First-principles data

Task: estimate the r2SCAN meta-GGA result for Pd2AlBi (P4/mmm).
Answer: volume-normalized absorption cross section of a small nanosphere in water (400–700 nm) 16 μm²/μm³ and volume-normalized absorption cross section of a small nanosphere in water (700–1350 nm) 5.1 μm²/μm³

Task: estimate the r2SCAN meta-GGA result for BaPtInSn<sub>2</sub> (No. 44).
Answer: volume-normalized absorption cross section of a small nanosphere in water (400–700 nm) 17 μm²/μm³ and volume-normalized absorption cross section of a small nanosphere in water (700–1350 nm) 5.8 μm²/μm³

Q: What does r2SCAN meta-GGA give for HoIr (No. 221)?
A: The volume-normalized absorption cross section of a small nanosphere in water (400–700 nm) is 25 μm²/μm³ and the volume-normalized absorption cross section of a small nanosphere in water (700–1350 nm) is 3.9 μm²/μm³.

Q: What does r2SCAN meta-GGA give for Y<sub>2</sub>ScPd<sub>5</sub>Al<sub>2</sub> (No. 127)?
A: The volume-normalized absorption cross section of a small nanosphere in water (400–700 nm) is 28 μm²/μm³ and the volume-normalized absorption cross section of a small nanosphere in water (700–1350 nm) is 6.6 μm²/μm³.

Task: estimate the r2SCAN meta-GGA result for Sc5Ru4Pd (P4/mmm).
Answer: volume-normalized absorption cross section of a small nanosphere in water (400–700 nm) 16 μm²/μm³ and volume-normalized absorption cross section of a small nanosphere in water (700–1350 nm) 8.3 μm²/μm³

Task: estimate the r2SCAN meta-GGA result for ordered Ba<sub>0.2</sub>Ca<sub>0.8</sub>Ag (No. 123).
Answer: volume-normalized absorption cross section of a small nanosphere in water (400–700 nm) 38 μm²/μm³ and volume-normalized absorption cross section of a small nanosphere in water (700–1350 nm) 9.3 μm²/μm³

Task: estimate the r2SCAN meta-GGA result for YRuP (No. 62).
Answer: volume-normalized absorption cross section of a small nanosphere in water (400–700 nm) 13 μm²/μm³ and volume-normalized absorption cross section of a small nanosphere in water (700–1350 nm) 5.3 μm²/μm³

Q: What does r2SCAN meta-GGA give for CoBe<sub>5</sub> (No. 216)?
A: The volume-normalized absorption cross section of a small nanosphere in water (400–700 nm) is 12 μm²/μm³ and the volume-normalized absorption cross section of a small nanosphere in water (700–1350 nm) is 8.8 μm²/μm³.

Q: What does r2SCAN meta-GGA give for Cu<sub>2</sub>Au<sub>6</sub>Al (No. 12)?
A: The volume-normalized absorption cross section of a small nanosphere in water (400–700 nm) is 26 μm²/μm³ and the volume-normalized absorption cross section of a small nanosphere in water (700–1350 nm) is 1.7 μm²/μm³.

Q: What does r2SCAN meta-GGA give for YPdZnIn (F-43m)?
A: The volume-normalized absorption cross section of a small nanosphere in water (400–700 nm) is 22 μm²/μm³ and the volume-normalized absorption cross section of a small nanosphere in water (700–1350 nm) is 3.9 μm²/μm³.

Task: estimate the r2SCAN meta-GGA result for SrMgAgSn<sub>2</sub> (No. 119).
Answer: volume-normalized absorption cross section of a small nanosphere in water (400–700 nm) 14 μm²/μm³ and volume-normalized absorption cross section of a small nanosphere in water (700–1350 nm) 8.9 μm²/μm³

Q: What does r2SCAN meta-GGA give for SrNi<sub>2</sub>P<sub>2</sub> (No. 139)?
A: The volume-normalized absorption cross section of a small nanosphere in water (400–700 nm) is 31 μm²/μm³ and the volume-normalized absorption cross section of a small nanosphere in water (700–1350 nm) is 8.7 μm²/μm³.

Q: What does r2SCAN meta-GGA give for SrPt<sub>5</sub>Al<sub>2</sub> (No. 71)?
A: The volume-normalized absorption cross section of a small nanosphere in water (400–700 nm) is 13 μm²/μm³ and the volume-normalized absorption cross section of a small nanosphere in water (700–1350 nm) is 5.5 μm²/μm³.

Q: What does r2SCAN meta-GGA give for Pd<sub>9</sub>PtGa<sub>2</sub> (No. 123)?
A: The volume-normalized absorption cross section of a small nanosphere in water (400–700 nm) is 16 μm²/μm³ and the volume-normalized absorption cross section of a small nanosphere in water (700–1350 nm) is 3.2 μm²/μm³.

Q: What does r2SCAN meta-GGA give for Pd<sub>3</sub>In<sub>2</sub>Ga<sub>2</sub> (No. 71)?
A: The volume-normalized absorption cross section of a small nanosphere in water (400–700 nm) is 21 μm²/μm³ and the volume-normalized absorption cross section of a small nanosphere in water (700–1350 nm) is 5.5 μm²/μm³.

Q: What does r2SCAN+rVV10 give for SrPtSb (I41md)?
A: The volume-normalized absorption cross section of a small nanosphere in water (400–700 nm) is 21 μm²/μm³ and the volume-normalized absorption cross section of a small nanosphere in water (700–1350 nm) is 11 μm²/μm³.

Q: What does r2SCAN meta-GGA give for PdCu6Zn2 (C2/m)?
A: The volume-normalized absorption cross section of a small nanosphere in water (400–700 nm) is 29 μm²/μm³ and the volume-normalized absorption cross section of a small nanosphere in water (700–1350 nm) is 1.1 μm²/μm³.

Task: estimate the r2SCAN meta-GGA result for Zr<sub>2</sub>Ni<sub>21</sub>B<sub>6</sub> (No. 225).
Answer: volume-normalized absorption cross section of a small nanosphere in water (400–700 nm) 15 μm²/μm³ and volume-normalized absorption cross section of a small nanosphere in water (700–1350 nm) 5.2 μm²/μm³

Q: What does r2SCAN meta-GGA give for TiPdPtGa (No. 119)?
A: The volume-normalized absorption cross section of a small nanosphere in water (400–700 nm) is 12 μm²/μm³ and the volume-normalized absorption cross section of a small nanosphere in water (700–1350 nm) is 4.2 μm²/μm³.

Q: What does r2SCAN meta-GGA give for AgAu<sub>6</sub>Zn<sub>2</sub> (No. 189)?
A: The volume-normalized absorption cross section of a small nanosphere in water (400–700 nm) is 27 μm²/μm³ and the volume-normalized absorption cross section of a small nanosphere in water (700–1350 nm) is 1.9 μm²/μm³.

Task: estimate the r2SCAN meta-GGA result for Ba<sub>3</sub>MgZn<sub>2</sub> (No. 123).
Answer: volume-normalized absorption cross section of a small nanosphere in water (400–700 nm) 34 μm²/μm³ and volume-normalized absorption cross section of a small nanosphere in water (700–1350 nm) 9.1 μm²/μm³

Task: estimate the r2SCAN meta-GGA result for pyrochlore-type PbTcO<sub>3</sub>.
Answer: volume-normalized absorption cross section of a small nanosphere in water (400–700 nm) 7.7 μm²/μm³ and volume-normalized absorption cross section of a small nanosphere in water (700–1350 nm) 12 μm²/μm³

Q: What does r2SCAN meta-GGA give for Hf<sub>3</sub>Pt<sub>2</sub>Si<sub>3</sub> (No. 63)?
A: The volume-normalized absorption cross section of a small nanosphere in water (400–700 nm) is 12 μm²/μm³ and the volume-normalized absorption cross section of a small nanosphere in water (700–1350 nm) is 5.2 μm²/μm³.

Q: What does r2SCAN meta-GGA give for La<sub>2</sub>Cu<sub>2</sub>Au<sub>3</sub> (No. 63)?
A: The volume-normalized absorption cross section of a small nanosphere in water (400–700 nm) is 23 μm²/μm³ and the volume-normalized absorption cross section of a small nanosphere in water (700–1350 nm) is 5.4 μm²/μm³.

Task: estimate the r2SCAN meta-GGA result for Y2AuGa7 (P4mm).
Answer: volume-normalized absorption cross section of a small nanosphere in water (400–700 nm) 11 μm²/μm³ and volume-normalized absorption cross section of a small nanosphere in water (700–1350 nm) 3.3 μm²/μm³

Q: What does r2SCAN meta-GGA give for TaCoNiZn (No. 216)?
A: The volume-normalized absorption cross section of a small nanosphere in water (400–700 nm) is 10 μm²/μm³ and the volume-normalized absorption cross section of a small nanosphere in water (700–1350 nm) is 2.9 μm²/μm³.

Task: estimate the r2SCAN meta-GGA result for HfPdGa<sub>2</sub> (No. 63).
Answer: volume-normalized absorption cross section of a small nanosphere in water (400–700 nm) 13 μm²/μm³ and volume-normalized absorption cross section of a small nanosphere in water (700–1350 nm) 4.5 μm²/μm³

Task: estimate the r2SCAN meta-GGA result for MgPdAl (No. 74).
Answer: volume-normalized absorption cross section of a small nanosphere in water (400–700 nm) 17 μm²/μm³ and volume-normalized absorption cross section of a small nanosphere in water (700–1350 nm) 4.9 μm²/μm³

Task: estimate the r2SCAN meta-GGA result for La<sub>2</sub>MgPt<sub>2</sub>Al<sub>3</sub> (No. 8).
Answer: volume-normalized absorption cross section of a small nanosphere in water (400–700 nm) 19 μm²/μm³ and volume-normalized absorption cross section of a small nanosphere in water (700–1350 nm) 5.6 μm²/μm³

Q: What does r2SCAN meta-GGA give for YCo<sub>2</sub> (No. 191)?
A: The volume-normalized absorption cross section of a small nanosphere in water (400–700 nm) is 11 μm²/μm³ and the volume-normalized absorption cross section of a small nanosphere in water (700–1350 nm) is 4.0 μm²/μm³.

Q: What does r2SCAN meta-GGA give for CaY<sub>2</sub>Pt<sub>9</sub> (No. 166)?
A: The volume-normalized absorption cross section of a small nanosphere in water (400–700 nm) is 15 μm²/μm³ and the volume-normalized absorption cross section of a small nanosphere in water (700–1350 nm) is 4.6 μm²/μm³.

Q: What does r2SCAN meta-GGA give for Cu3Au8Zn2 (Cmmm)?
A: The volume-normalized absorption cross section of a small nanosphere in water (400–700 nm) is 25 μm²/μm³ and the volume-normalized absorption cross section of a small nanosphere in water (700–1350 nm) is 2.4 μm²/μm³.